Simulation summary

* Na3U3NpN8 (space group R-3m): r²SCAN electron effective mass 7.60 m₀
* NbV4Mn5 (space group P4/mmm): r²SCAN bulk modulus B 104 GPa
* MnV2O7 (space group R-3): r2SCAN+U G 32 GPa, Young's modulus 75 GPa
* Hf2TiS5Se (space group Cm), sheet, 1 layer: HSE06+D3 cleavage energy 0.25 J m-2
* In4PbS3 (space group I4/mmm): PBEsol c33 132.4 GPa, c44 14.47 GPa, Hill-averaged Poisson ratio 0.321, longitudinal wave speed cL in a polycrystal 3.683 km/s, isotropic aggregate VS 1.891 km/s, Debye temperature ΘD from the average sound velocity 219.9 K
* SrTa2N4 (space group P63): HSE06 net magnetization 0.00 μB/atom
* LiGeP (space group P3m1): r2SCAN-L electron effective mass 0.39 m₀
* AgScTe2 (space group P-3m1): r2SCAN+rVV10 dν/dP of the highest-wavenumber mode 4.3 cm-1/GPa, Grüneisen constant of the highest-frequency vibration 1.11, minimum mode Grüneisen parameter γ_min (ω ≥ 50 cm-1) 1.11, B 60 GPa
* MgAl2SeS3 (space group Cm): r²SCAN mean bond length at the Se site for 3-fold coordination 2.451 Å, mean bond length at the S site for 3-fold coordination 2.332 Å
* Pt2ScO6 (space group P-31m): r²SCAN Re(ε) at 633 nm 6.1, ε2 at 633 nm 0.95
* KVO2(SeO4)·H2O (space group P21/c): r²SCAN calculated electronic band gap 3.14 eV
* A-site-ordered spinel CuInCr4Se8, parallel spin alignment: r²SCAN highest spin moment of any atom 2.922 Bohr magnetons
* NbMnGaC (space group P-6m2), keeping the VMnGaC lattice: PBEsol average nearest-neighbor distance ⟨dNN⟩ 2.121 Å, average distance from the Nb site to its 3 nearest neighbors 2.137 Å
* ZrTa3Nb4 (space group P4/mmm): r²SCAN Zr 4d electron count per atom (filled states) 3.1, occupied Zr 4d band center relative to the Fermi level -1.57 eV, Ta 5d electron count per atom (filled states) 3.9, occupied Ta 5d band center relative to the Fermi level -1.61 eV, Nb 4d electron count per atom (filled states) 4.3, occupied Nb 4d band center relative to the Fermi level -1.63 eV
* Ti3TaCo4 (space group R-3m): r²SCAN mean Bader atomic volume of titanium 9.9 Å^3, mean Bader atomic volume of tantalum 15.2 Å^3, mean Bader atomic volume of cobalt 16.1 Å^3
* LiSi2As3 (space group Cc): r²SCAN [101]-direction electron mass 0.15 m₀, conduction-band effective mass along b 0.63 m₀, [10−1]-direction electron mass 0.98 m₀
* LaAuZn (space group P-6m2): r²SCAN minimum gold–zinc bond distance d_min 2.66 Å, minimum lanthanum–zinc bond distance d_min 3.27 Å
* AuBC4N4 (space group P-43m), keeping the CuBC4N4 lattice: ωB97X calculated electronic band gap 10.07 eV
* Sc2CrPt9 (space group P4/mmm): PBEsol electronic density of states near the Fermi level (within about 0.4 eV) 0.796 states/eV per atom, spin polarisation of the electronic states near the Fermi level 34.60 %, highest spin moment of any atom 2.565 Bohr magnetons
* hafnium silicon aluminum oxide glass (Si/(Hf+Si+Al) = 0.25, Al/(Hf+Si+Al) = 0.09): r2SCAN with HSE06's shift (remark: a learned potential made the glass) calculated Tauc bandgap Eg 5.746 eV, refractive index (633 nm) 1.933
* LaHf2Cu3In6 (space group C2/m): PBEsol atomic volume 20.2 A^3/atom
* AlInAs2(100) [P-4m2] [zincblende (110)]/InGaP2(100) [P-4m2] [zincblende (110)]: r2SCAN+rVV10 with dielectric-dependent hybrid r2SCAN band edges (remark: not checked against measurements) valence-band edge of the film above that of the substrate 0.25 eV, conduction-band edge of the film above that of the substrate -0.05 eV
* V3W2O12 (space group Pbcn): r2SCAN+U ΔHf -2.25 eV per atom
* Rb2PdF6 (space group Fm-3m): r²SCAN mean Bader atomic volume of rubidium 24.8 Å^3, mean Bader atomic volume of palladium 10.1 Å^3, mean Bader atomic volume of fluorine 15.5 Å^3